DFT results

Y6RuTe5 [C2/m, monoclinic] / r2SCAN+rVV10 / electronic density of states at the Fermi level N(EF) 0.39 per eV per atom
Ti2PdPtCu2In2 [P-4m2, tetragonal] / r²SCAN / modulus of elasticity in shear 33.0 GPa / Young's modulus E 92.4 GPa / Poisson's ratio ν 0.40 / density 9.93 g/cc / inverse volume compressibility 154 GPa / elastic anisotropy (universal index) 7.9